{"formula": "trigonal ordered MoS0.25Te1.75", "sg": "P3m1", "xc": "r2SCAN+rVV10", "lowest ω_opt(Γ) (< 0 if imaginary) [cm-1]": 16.05}